Simulation summary

At the DFT (PBEsol) level, Al₂CuRh (P4/mmm, no. 123) shows a unit-cell volume (4 atoms) of 52.61 Å³.

According to DFT (r2SCAN), TiPd14In (P4/mmm) has a unit cell volume (Z = 1) of 242.6 Å³.

At the DFT (PBE) level, Ir₂Si (P6₃/mmc, no. 194) shows a unit cell volume of 83.48 Å³ and a number of formula units Z of 2.

According to r²SCAN+rVV10, Na2Ga2SiSe6 (I4/mcm) has a cell volume V (44 atoms) of 1085 Å³.

At the DFT (r2SCAN) level, AlCuCa₂As₂Se (P2/m, no. 10) shows a conventional cell volume (Z = 2) of 304.1 Å³.

According to DFT (r2SCAN), Cu₃Pt₆Ti (P2₁/m, no. 11) has a unit cell volume (Z = 2) of 284.2 Å³.

According to DFT (r2SCAN), SnRhY₂ (P2₁/m, no. 11) has a volume of the conventional unit cell (8 atoms) of 199.2 Å³.

At the DFT (r2SCAN) level, Zn₃V (Cmcm, no. 63) shows a conventional cell volume (Z = 4) of 223.3 Å³.